Computed values

* Al0.733Mn0.267Sb (space group F-43m), random solid solution: r2SCAN+rVV10 mean sizes of spin moments in atomic spheres (Mn) 4.09 μB, mean sizes of spin moments in atomic spheres (Sb) 0.07 μB
* Zn0.933Cr0.067Te (space group F-43m), random solid solution: r2SCAN+rVV10 mean sizes of spin moments in atomic spheres (Cr) 3.60 μB
* Ga0.625Cu0.375N (space group P63mc), random solid solution: r²SCAN mean sizes of spin moments in atomic spheres (Cu) 0.28 μB, mean sizes of spin moments in atomic spheres (N) 0.11 μB
* SrRuAsO6 (space group P-31m), random alloy: r²SCAN mean sizes of spin moments in atomic spheres (Ru) 1.47 μB